Calculated properties

| Crystal | Symmetry | Functional | Conventional cell volume (4 atoms) [Å³] |
|---|---|---|---|
| Mo₂PtNi | P4/mmm | PET-OMat-S (machine-learned potential) | 57.22 |